Calculated properties

At the r²SCAN level, CsF₄Mn [Pbam] shows a density of 4.37 g/cm³, an energy above competing phases of -5 meV/atom and a cohesive energy of 4.25 eV/atom.

According to PBE+D3(BJ), rock salt BaS (biaxially strained by +2% in the (001) plane) has a theoretical band gap of 2.11 eV. In experiments on unstrained BaS (rock salt, Fm-3m), the band gap is 3.8 eV (indirect).

At the HSE level, BiCl₂O₂Sc [P4mm] shows a theoretical least direct gap of 4.50 eV.

According to PBEsol+DMFT at 1200 K, paramagnetic, LaNaO₄V [P4/nmm] (double counting: following, kelvin: 1200) has a paramagnet's gap by DMFT of 0.0 eV, a paramagnet's largest lasting local moment along one axis by DMFT of 1.0 μB and a largest instantaneous local moment along one axis by DMFT of 1.58 μB.

At the r2SCAN+rVV10 level, Cs₃Tl₅ [C2/c] shows a volume of 42.3 Å³/atom.

At the linear response in PBEsol level, AlHf₄Pd [I422] shows an electron-phonon coupling λ of 0.88.

At the r2SCAN+rVV10 level, CsTi2As2H [P4/mmm] (remark: the magnetic order is undecided) shows a net moment of 0.14 μB/atom.

At the r2SCAN+rVV10, for the best-conducting or the mean polarisation level, CaTe₃Y₂ [Immm] shows an energy of the lowest plasmon for the best-conducting or the mean polarisation of 1.81 eV.

At the r²SCAN level, In₄Pd [Im3̄m] shows a share of sunlight that a flat surface absorbs of 16 %, a plasmonic quality −ε1/ε2 at 800 nm of 1.21, a reflectance at 800 nm of 81 % and a transmittance of daylight through a film 10 nm thick of 29 %.

At the PBEsol with the coupling to phonons level, Tc2Be [I4/mcm] shows a Sommerfeld coefficient γ of 5.74 mJ/(mol K²).

At the GGA-PBEsol level, AgNi₂Sn [Fm3̄m] shows an elastic constant C44 of 82.48 GPa and a Poisson's ratio (Hill average) of 0.400.

At the r²SCAN level, As₂Ba₂Mn₂O₂Zn [I4/mmm] shows a net moment of 0.00 μB/atom.

At the PET-OMat-S (machine-learned potential) level, N₄NbSi₃ [Pm3̄m] shows a shear modulus (Hill average) of 60.16 GPa, a Young's modulus (Hill average) of 161.5 GPa, an elastic constant C11 of 305.9 GPa, an elastic constant C12 of 103.7 GPa, an elastic constant C44 of 41.90 GPa and a Poisson's ratio (Hill average) of 0.343.

According to HSEsol, SrZnHf2O6 [R3] has a volume of 12.4 Å³/atom.

At the r²SCAN level, Au₅LaO₈ [I4̄] shows a net moment of 0.00 μB/atom.

At the r2SCAN+U level, Fe8O9 [P-3] shows a density of 5.58 g/cm³ and an energy above competing phases of 62 meV/atom.

At the HSE level, AgLiSe [F4̄3m] shows a theoretical band gap of 1.20 eV.

According to r2SCAN+rVV10, Ta₃Te₂W [P4mm] has a density of 12.88 g/cm³, an energy above competing phases of 97 meV/atom, a cohesive energy of 6.58 eV/atom and a states at Fermi level of 0.80 per eV per atom.

According to PET-OMAD-S (machine-learned potential), YScNi2Bi2 [P-4m2] has a transverse speed of sound in a polycrystal of 2.461 km/s and an elastic Debye temperature of 296.1 K.

According to r²SCAN, CuLi₂N [P6/mmm] has a volume of 10.7 Å³/atom.

According to PET-MAD-S 1.6 (machine-learned potential), GaN₃ScY [P3m1] (biaxially strained by -1.5% in the (0001) plane) has a volume of 11.4 Å³/atom.

According to r2SCAN+rVV10, BaO₃Pt₂ [Cmmm] has a net moment of 0.00 μB/atom.

At the r²SCAN level, B₄Eu₂OsRh₄ [Fmmm] shows an energy of formation of -0.63 eV/atom.

At the PET-MAD corrected by r2SCAN, by classical dynamics level, Cl₂F₈Ra₅ [P3m1] shows an activation energy of F's diffusion in the perfect crystal, in dynamics under a potential corrected by DFT of 1.21 eV, a log10 of F's tracer diffusion coefficient (or its upper limit) at 800 K in the perfect crystal, in dynamics under a potential corrected by DFT of -6.87 cm²/s and a log ionic conductivity of F (or its upper limit) at 800 K in the perfect crystal of -2.04 log₁₀ of S/cm.

At the PBEsol level, Al2O3: α-Al2O3 with 1 C and 2 H added, structure 0b9aa6 shows an energy from the start of -3.36 eV.

According to PET-OMAD, anharmonic (SCPH) (on a structure that the potential relaxed and DFT didn't), KPd3P4 [P6/mmm] (temperature: 300) has a lowest static frequency in the superlattice at 300 K by SCPH in a learned potential of 22 cm⁻¹, a static frequency of the softest mode that doubles the cell at 300 K by SCPH in a learned potential of 22 cm⁻¹, an anharmonicity σ at 300 K by SCPH in a learned potential of 0.35, a vibrational free energy at 300 K by SCPH in a learned potential of -20.6 meV per atom and a temperature from which it is stable by SCPH in a learned potential of 0.0 K.

According to SevenNet-0 (machine-learned potential), HfPbGeSiO8 [P-1] has a shear modulus (Hill average) of 90.03 GPa, a Young's modulus (Hill average) of 233.5 GPa, a highest zone-centre vibration of the computed cell of 761.8 cm⁻¹, an energy of mixing from Hf2GeSiO8 and Pb2GeSiO8 in the C2/m structure of 7.777 meV/atom, a Poisson's ratio (Hill average) of 0.297 and a longitudinal speed of sound in a polycrystal of 6.383 km/s.

At the r²SCAN level, N₃O₃Re₂Sr₂ [R3̄m] shows an energy of formation of -1.65 eV/atom.

At the optB88-vdW level, Al4P3As [R3m] shows a theoretical smallest direct gap of 2.433 eV.

At the DFT-LDA level, moissanite-6H (CSi) (P63mc starting geometry (form 2)) shows an energy relative to the zinc blende structure of -1.08 meV/atom.

According to r2SCAN+U, Na3VNF5 [P-1] has a largest atomic moment of 1.72 μB, a magnetisation of 0.00 T and a lead of parallel spins over the best other order of -238 meV per magnetic atom.

At the r²SCAN level, GaLi [P6₃/mmc] shows a density of 4.15 g/cm³, a cohesive energy of 2.46 eV/atom and a states at Fermi level of 0.15 per eV per atom.